DFT results

Compound  Symmetry  Theory  Magnetic moment per formula unit [μB]
TaNi5  Cmmm  DFT-r2SCAN  0.00
orthorhombic Cu$_3$Ni$_5$  Cmmm, No. 65  WC  1.85
monoclinic BaF$_{10}$Ni$_3$Sr  C2/m, No. 12  DFT-r2SCAN  0.00
cubic Ni$_6$PtSb  Fm$\bar{3}$m, No. 225  DFT-r2SCAN  3.70